DFT results

Formula; Space group; Case; Theory; Remark; Result
non-crystalline Si0.3333O0.6667; -; Si-site Pt (Pt_Si), site-mean value, Fermi energy at the valence band edge, chemical potentials set by face-centered cubic platinum and by elemental silicon; r2SCAN; "the same calculation in HSE06 failed its lab check; a learned potential made the glass"; "formation energy (charge +1) 9.51 eV; formation energy (charge 0) 10.11 eV; formation energy (charge -1) 12.91 eV; formation energy (charge -2) 17.38 eV"
MoFeCoPb; F-43m; in the unit cell of CrFeCoPb; r2SCAN; -; lowest optical phonon at the zone centre (negative if imaginary) 133.6 cm⁻¹
RhPd2Bi; P4/mmm; -; r2SCAN; -; "mean Bader charge (Rh) -0.25 e; mean Bader charge (Pd) -0.23 e; mean Bader charge (Bi) 0.71 e"
ε-iron monosilicide; P2_13; Fe-site Os (Os_Fe), 1-in-16 replacement; BLYP; doubtful: it includes the strain energy of another functional's geometry; substitution energy 0.3 eV